Calculations on Pd2AgBi intermetallic (Fm-3m) (start: PBEsol) with G0W0@PBEsol yield a G0W0/PBEsol hot-electron lifetime at 2 eV of 10.7 fs, an electron IMFP at 2 eV from PBEsol-based G0W0 of 5.9 nm, a hole lifetime at 2 eV (G0W0 on PBEsol) of 7.2 fs, a hole IMFP at 2 eV from PBEsol-based G0W0 of 1.3 nm and an electron IMFP at 5 eV from PBEsol-based G0W0 of 2.5 nm.